Computed values

Formula	Space group	System	Theory	Remark	Result
monoclinic SrAlSiN3	P21	-	DFT-r2SCAN	-	unit cell dimension a 5.691 Å; lattice parameter b 5.159 Å; lattice constant c 5.726 Å
rhombohedral hafnium ditelluride	R-3m	-	r²SCAN+rVV10	-	calculated band-gap energy 0.00 eV
tetragonal ordered Na0.8Li0.2Bi	P4/mmm	-	r²SCAN+rVV10	-	optical absorption per unit volume of a small spherical particle in water between 400 and 700 nm 9.6 μm²/μm³; optical absorption per unit volume of a small spherical particle in water between 700 and 1350 nm 6.6 μm²/μm³
monoclinic La3Li3Bi3Sb	Cc	-	DFT-PBEsol	-	average distance from Bi to its 3 nearest neighbors 2.790 Å; average distance from Sb to its 3 nearest neighbors 2.765 Å
orthorhombic Ca2SnBi5	Cmmm	-	r²SCAN+rVV10	-	N(E_F) 0.51 per eV per atom
columbite copper niobate	-	-	r²SCAN+U	-	incompressibility 142 GPa
hexagonal Co2Al5	P63/mmc	Re replacing Co (Re(Co)) (12-fold site), 1 out of 8	DFT-HSE06	doubtful: it includes the strain energy of another functional's geometry	substitution energy E_sub 0.49 eV
tetragonal CaMg3In4	P4/mmm	-	DFT-r2SCAN	-	mean Bader charge on calcium atoms 1.28 e; mean Bader charge on magnesium atoms 1.41 e; mean Bader charge on indium atoms -1.38 e
monoclinic Si4CGe3	Cm	-	HISS	-	average volume per atom 17.9 Å³ per atom
tetragonal ordered Cd0.2Zn0.8O	I-4m2	Cr replacing Zn (Cr(Zn)), Wyckoff position 4e (0, 0, 0.39), at the chemical potential limit most favorable to the defect	r²SCAN with HSE06 band edges	further charges may be stable	E_f(q = +4, E_F = E_VBM) -2.04 eV; E_f(q = +3, E_F = E_VBM) -2.40 eV; E_f(q = +2, E_F = E_VBM) -2.35 eV
tetragonal BaSr2AlO4F	I4/mcm	(110) in-plane biaxial strain of -1.6%	DFT-HSE06	-	calculated minimum vertical band gap 6.210 eV; orientationally averaged effective hole mass (harmonic average) 1.728 m_e; strain energy 4.974 meV per atom; avg. in-plane stress (+ = tension) -3.446 GPa
Fr2CeAg2Te4	C2/m	-	r²SCAN+rVV10	-	formation energy relative to the convex hull 0.0 meV per atom; ρ 6.70 g cm⁻³; DFT+SOC formation energy -1.026 eV/atom